| crystal | symmetry | theory | conduction-band effective mass [m_0] |
|---|---|---|---|
| Ba$_2$HCl$_2$F | P4/nmm, No. 129 | DFT-r2SCAN | 0.66 |
| Au2CdSiS3Te | Cm | DFT-r2SCAN | 0.48 |
| MgSiS$_3$ | P2$_1$/m, No. 11 | r2SCAN+rVV10 | 0.48 |
| C$_3$H$_7$NO$_2$S | P2$_1$/c, No. 14 | r2SCAN+rVV10 | 3.60 |
| C$_3$H$_9$ClSi | P2$_1$/m, No. 11 | TM | 0.56 |
| MgGa2Se2Te2 | P1 | DFT-r2SCAN | 0.20 |
| CsTlCo$_2$Br$_8$ | P$\bar{1}$, No. 2 | r2SCAN+U+rVV10 | 22.00 |
| La$_2$SeF$_4$ | R$\bar{3}$m, No. 166 | DFT-r2SCAN | 5.00 |